Q: What does r2SCAN+rVV10 give for Rb2NdTbS4 (space group P2/m, No. 10)?
A: The mh* along a is 0.65 m_e, the b-axis hole effective mass is 0.66 m_e and the effective hole mass along the ab-plane normal is 3.9 m_e.

Q: What does r²SCAN give for VCr2Ni9 (space group P4/mmm, No. 123)?
A: The ε2 at 3 eV excluding the intraband (Drude) term is 18 and the ε2 at 5 eV excluding the intraband (Drude) term is 6.2.

Q: What does r²SCAN give for Ag2Ga4Al3 (space group P-1, No. 2)?
A: The ε2 at 0.5 eV excluding the intraband (Drude) term is 157, the ε2 at 0.75 eV excluding the intraband (Drude) term is 118, the ε2 at 1 eV excluding the intraband (Drude) term is 84, the ε2 at 1.25 eV excluding the intraband (Drude) term is 63, the ε2 at 1.5 eV excluding the intraband (Drude) term is 46 and the ε2 at 2 eV excluding the intraband (Drude) term is 32.

Task: estimate the r²SCAN result for a neutral nitrogen vacancy defect in LaFeN3 (space group P-1, No. 2) (2i site at (0.3, 0.73, 0.09), N-rich conditions).
Answer: unrelaxed formation energy E_f 1.13 eV and change in total magnetic moment 1 μ_B